1. Sr<sub>2</sub>VO<sub>4</sub>F in Pbca, orthorhombic: r2SCAN conventional cell volume 1024 Å³, number of atoms in the cell 64, volume per atom 16.00 Å³
2. intermetallic CsRbTlBi in Imm2, orthorhombic: PBEsol conventional cell volume (8 atoms) 343.7 Å³, volume per atom 42.96 Å³
3. ruthenium tungsten oxide (Ru<sub>2</sub>WO<sub>7</sub>) in P2<sub>1</sub>, monoclinic: r2SCAN+rVV10 conventional cell volume (40 atoms) 436.4 Å³
4. delta-MoN in P6<sub>3</sub>mc, hexagonal: PBE+rVV10L conventional cell volume 161.0 Å³, number of formula units Z 8, volume per atom 10.06 Å³
5. Zn<sub>2</sub>P<sub>2</sub>S<sub>6</sub> in P-1, triclinic: r2SCAN+rVV10 conventional cell volume 209.9 Å³, number of atoms in the cell 10
6. Sc<sub>3</sub>GeS<sub>2</sub> in P-3m1, trigonal: r2SCAN conventional cell volume 113.5 Å³, number of formula units Z 1, volume per atom 18.91 Å³
7. Fe<sub>6</sub>Ge<sub>2</sub>P in P-62m, hexagonal: r2SCAN conventional cell volume 107.7 Å³, number of formula units Z 1
8. Ge<sub>5</sub>S<sub>2</sub>SeTe<sub>2</sub> in Cm, monoclinic: PBEsol conventional cell volume 468.9 Å³, number of atoms in the cell 20, volume per atom 23.44 Å³